First-principles data

When TlNiAsBr<sub>6</sub> (P312, no. 149) is calculated with r²SCAN+U+rVV10, the calculated direct band gap is 2.30 eV and the bandgap calculated with spin–orbit coupling (SOC) is 2.09 eV.